{"formula": "Cu2ZnGaTe4", "sg": "Fmm2", "xc": "MACE-MPA-0 (machine-learned potential)", "unit cell volume (Z = 4) [Å³]": 903.7, "volume per atom [Å³]": 28.24}
{"formula": "β-SeO2", "xc": "r²SCAN+rVV10", "cell volume V (Z = 4) [Å³]": 167.2}
{"formula": "CuPt-ordered In2AsSb", "xc": "PBE", "unit cell volume (hexagonal axes) [Å³]": 395.6, "number of atoms in the cell": 12, "volume per atom [Å³]": 32.97}
{"formula": "rhombohedral HfMg2GeO6", "sg": "R3", "xc": "HSE06", "unit cell volume (hexagonal axes, 30 atoms) [Å³]": 314.1}
{"formula": "CrMo5Te8", "sg": "P1", "xc": "r²SCAN+rVV10", "volume of the conventional unit cell [Å³]": 359.5, "number of atoms in the cell": 14}
{"formula": "cubic Cd4Se3S", "sg": "P-43m", "xc": "r²SCAN", "conventional cell volume [Å³]": 224.6, "number of atoms in the cell": 8}
{"formula": "hexagonal Cu3N", "sg": "P6_322", "xc": "LDA", "unit-cell volume (Z = 2) [Å³]": 82.36}
{"formula": "tetragonal Ir4NdB4", "sg": "P4_2/n", "xc": "r²SCAN", "unit cell volume (Z = 2) [Å³]": 232.9, "volume per atom [Å³]": 12.94}
{"formula": "tetragonal Zr2SrCaO6", "sg": "P4/mmm", "xc": "PET-OMat-S (machine-learned potential)", "unit-cell volume (10 atoms) [Å³]": 143.5, "volume per atom [Å³]": 14.35}
{"formula": "In5Ga3Se7S", "sg": "P3m1", "xc": "r²SCAN+D3(BJ)", "cell volume V [Å³]": 435.9, "number of formula units Z": 1}
{"formula": "orthorhombic Sc5As4S", "sg": "Immm", "xc": "MACE-MPA-0 (machine-learned potential)", "volume of the conventional unit cell [Å³]": 402.3, "number of formula units Z": 2, "volume per atom [Å³]": 20.11}
{"formula": "cubic Ta2Sc6C7", "sg": "Fm-3m", "xc": "r²SCAN", "volume of the unit cell (60 atoms) [Å³]": 769.2}
{"formula": "CoNiCu", "sg": "P3m1", "xc": "SevenNet-0 (machine-learned potential)", "unit cell volume [Å³]": 33.84, "number of atoms in the cell": 3}
{"formula": "trigonal RhNiH", "sg": "P3m1", "xc": "r²SCAN", "unit cell volume (3 atoms) [Å³]": 27.00}
{"formula": "WZ AlAs", "xc": "PBE", "volume of the conventional unit cell (4 atoms) [Å³]": 94.35}
{"formula": "tetragonal Al2YLuO6", "sg": "P4/mmm", "xc": "SevenNet-0 (machine-learned potential)", "unit cell volume (10 atoms) [Å³]": 100.8}